First-principles data

DFT (PBE) run on Ta3Nb2C5 (tantalum niobium carbide) (space group C2/m) finished: minimum distance from C to its nearest neighbors = 2.223 Å, d_max from C to its first coordination shell = 2.261 Å